Q: What does r²SCAN+rVV10 give for TlTaO2I2 (space group P4/mmm)?
A: The formation energy per atom is -1.68 eV/atom.

Task: estimate the r²SCAN+U result for elpasolite CeNaCs2F6.
Answer: formation energy per atom -3.56 eV/atom

Task: estimate the PET-MAD-S 1.6 (machine-learned potential) result for rhombohedral TaAlC2 (space group R-3m).
Answer: formation energy per atom -0.27 eV/atom

Q: What does r²SCAN+rVV10 give for trigonal PbNa2Cl6 (space group P312)?
A: The formation energy per atom is -1.45 eV/atom.

Task: estimate the r²SCAN result for rhombohedral OsNiLuH6 (space group R3m).
Answer: formation energy per atom -0.30 eV/atom

Q: What does r²SCAN+rVV10 give for tetragonal TlMg5CaF (space group P4/nmm)?
A: The formation energy per atom is -0.87 eV/atom.

Q: What does r²SCAN+rVV10 give for rhombohedral AuCs3O (space group R-3)?
A: The formation energy per atom is -0.82 eV/atom.

Q: What does HSE06+D3 give for tetragonal BiLaOSe2 (space group P4/nmm)?
A: The formation energy per atom is -1.88 eV/atom.

Q: What does PET-OMat-S (machine-learned potential) give for cubic AgNi2Si (space group Fm-3m)?
A: The formation energy per atom is -0.07 eV/atom.

Task: estimate the r²SCAN result for hexagonal CrLa3As5 (space group P6_3/mcm).
Answer: formation energy per atom -1.24 eV/atom

Task: estimate the r²SCAN result for trigonal ZnCu2O3 (space group P-3m1).
Answer: formation energy per atom -0.88 eV/atom

Q: What does r²SCAN+rVV10 give for orthorhombic Ta2SiB2 (space group Pmmn)?
A: The formation energy per atom is -0.71 eV/atom.